{"compound": "monoclinic Rb2HOBr", "space_group": "#11", "method": "optPBE-vdW", "unit-cell volume (10 atoms) [Å³]": 268.5}
{"compound": "tetragonal GeMoO4", "space_group": "#109", "method": "MACE-MPA-0 (machine-learned potential)", "unit-cell volume [Å³]": 266.0, "number of atoms in the cell": 24}
{"compound": "rhombohedral HfTa2Nb2C5", "space_group": "#160", "method": "PBE", "unit-cell volume (hexagonal axes, Z = 3) [Å³]": 344.5}
{"compound": "trigonal Sn4SSe5Te2", "space_group": "#156", "method": "PBE+D3", "unit-cell volume [Å³]": 333.9, "number of formula units Z": 1, "volume per atom [Å³]": 27.82}
{"compound": "monoclinic Pb3GeO8", "space_group": "#3", "method": "PBEsol", "unit-cell volume (12 atoms) [Å³]": 150.9}
{"compound": "orthorhombic ordered WSi0.5Ge0.5", "space_group": "#65", "method": "r²SCAN", "unit-cell volume (8 atoms) [Å³]": 119.4}
{"compound": "L10 FePd", "method": "r²SCAN", "unit-cell volume [Å³]": 27.40, "number of formula units Z": 1, "volume per atom [Å³]": 13.70}
{"compound": "tetragonal Ce2PtIn8", "space_group": "#123", "method": "r²SCAN", "unit-cell volume [Å³]": 272.1, "number of atoms in the cell": 11}
{"compound": "LaPtAu11", "space_group": "C2/m", "method": "r²SCAN", "unit-cell volume (Z = 2) [Å³]": 497.9, "volume per atom [Å³]": 19.15}
{"compound": "Co3Ni7", "space_group": "C2/m", "method": "PBEsol", "unit-cell volume (Z = 2) [Å³]": 207.8, "volume per atom [Å³]": 10.39}
{"compound": "tetragonal TaRhNiCu", "space_group": "#119", "method": "r²SCAN+rVV10", "unit-cell volume [Å³]": 105.0, "number of atoms in the cell": 8}
{"compound": "orthorhombic Cs3KCuCl5", "space_group": "#44", "method": "rev-vdW-DF2", "unit-cell volume [Å³]": 592.4, "number of formula units Z": 2}
{"compound": "orthorhombic TiHfO4", "space_group": "#65", "method": "SevenNet-0 (machine-learned potential)", "unit-cell volume [Å³]": 140.6, "number of formula units Z": 2}
{"compound": "CsCl-type RuAl", "method": "LDA", "unit-cell volume [Å³]": 25.86, "number of atoms in the cell": 2, "volume per atom [Å³]": 12.93}
{"compound": "cubic ScInO3", "space_group": "#221", "method": "MACE-MPA-0 (machine-learned potential)", "unit-cell volume (Z = 1) [Å³]": 68.61, "volume per atom [Å³]": 13.72}
{"compound": "rhombohedral B3Al2N3P2", "space_group": "#160", "method": "HISS", "unit-cell volume (hexagonal axes) [Å³]": 300.6, "number of formula units Z": 3}